[r2SCAN] KLiBa2Ir2O9 (space group P63/mmc): cell volume = 424.8 Å³, number of atoms in the cell = 30, volume per atom = 14.16 Å³
[SevenNet-0 (machine-learned potential)] Sc2Ti2Ni8Al3Ga (space group Cm, No. 8): volume of the conventional unit cell = 447.9 Å³, number of formula units Z = 2
[PET-OMATPES (a learned potential that was trained on r2SCAN), at its own relaxed structure and not DFT's] C15 LaRh2: unit cell volume = 449.0 Å³, number of formula units Z = 8
[r2SCAN+SOC] Cs2SCl4IBr (space group I4mm, No. 107): unit cell volume (Z = 2) = 595.8 Å³
[r2SCAN] ThMgIr (space group P-62m): unit-cell volume (Z = 3) = 196.5 Å³
[PBEsol] MgCd2 (space group C2/m, No. 12): unit cell volume (12 atoms) = 246.7 Å³
[B3LYP] LuGa31O48 (space group R3, No. 146): cell volume V (hexagonal axes, Z = 3) = 2405 Å³
[PBE] CsCl-type cesium auride: volume of the unit cell (2 atoms) = 84.19 Å³
[r2SCAN] YMn2AlC (space group Cmcm): cell volume V = 306.4 Å³, number of formula units Z = 4
[r2SCAN] rubidium metatitanate (space group Cmce, No. 64): unit cell volume = 956.2 Å³, number of atoms in the cell = 48
[PET-OMat-S (machine-learned potential)] WFe2Al (space group Fm-3m, No. 225): unit cell volume (16 atoms) = 199.9 Å³, volume per atom = 12.50 Å³
[LDA] CdMgV4O8 (space group F-43m, No. 216): cell volume = 572.1 Å³, number of formula units Z = 4
[r2SCAN] Ti2NbCdB4 (space group P3m1): unit-cell volume = 91.20 Å³, number of atoms in the cell = 8, volume per atom = 11.40 Å³
[HSE06] Cd2Zn2SeTe3 (space group R3m, No. 160): unit-cell volume (hexagonal axes) = 734.3 Å³, number of formula units Z = 3, volume per atom = 30.60 Å³
[PBE] aluminum (space group Fm-3m, No. 225): volume of the conventional unit cell (4 atoms) = 65.31 Å³
[PBEsol] Al4GeHfO10 (space group Amm2): cell volume = 336.1 Å³, number of formula units Z = 2, volume per atom = 10.50 Å³
[r2SCAN] VWNiPt3 (space group Pmmn, No. 59): unit cell volume = 170.0 Å³, number of atoms in the cell = 12
[vdW-DF2] ZrW2HfC4 (space group C2/m, No. 12): unit-cell volume = 193.7 Å³, number of formula units Z = 2
[PBEsol] CuCdAlTe3 (space group Cm, No. 8): unit-cell volume = 350.1 Å³, number of formula units Z = 2
[r2SCAN+rVV10] Li2V2SeS3 (space group Pmc21): unit cell volume (16 atoms) = 246.1 Å³
[r2SCAN] NaCl-type thulium arsenide: unit cell volume = 186.7 Å³, number of formula units Z = 4, volume per atom = 23.34 Å³
[PBEsol] LaYCo2 (space group Amm2, No. 38): volume of the conventional unit cell (8 atoms) = 164.9 Å³
[r2SCAN] Sc4Ir2Pt (space group R-3m, No. 166): unit cell volume (hexagonal axes) = 394.4 Å³, number of atoms in the cell = 21, volume per atom = 18.78 Å³
[LDA] Sr2HfPbO6 (space group R3, No. 146): unit cell volume (hexagonal axes) = 410.9 Å³, number of atoms in the cell = 30, volume per atom = 13.70 Å³
[PBEsol] TaTiNbN3 (space group I4mm, No. 107): unit cell volume (12 atoms) = 121.6 Å³
[HSE06+D3] PbSbO2I (space group Cmcm, No. 63): cell volume V = 416.0 Å³, number of atoms in the cell = 20
[r2SCAN+U] Li2VBr4 (space group Cmmm, No. 65): volume of the unit cell = 328.2 Å³, number of atoms in the cell = 14, volume per atom = 23.44 Å³
[PBE] TiSiN2O (space group Cc, No. 9): volume of the conventional unit cell (Z = 4) = 289.5 Å³, volume per atom = 14.47 Å³
[OFR2] CZTS (space group I-4, No. 82): unit-cell volume = 312.8 Å³, number of formula units Z = 2, volume per atom = 19.55 Å³
[r2SCAN+rVV10] GdFeSi (space group P4/nmm, No. 129): conventional cell volume = 109.4 Å³, number of atoms in the cell = 6
[optB88-vdW] WMnFeAl (space group F-43m): unit cell volume (16 atoms) = 200.4 Å³
[PBE] γ-germanium nitride: volume of the conventional unit cell = 574.6 Å³, number of atoms in the cell = 56, volume per atom = 10.26 Å³